Calculated properties

SrTa2O6 [I4/mmm] by HSE06 → volume of the unit cell (Z = 8) 984.2 Å³, volume per atom 13.67 Å³
Ga2Al3BAs6 [Cm] by r²SCAN → volume of the unit cell 510.0 Å³, number of formula units Z 2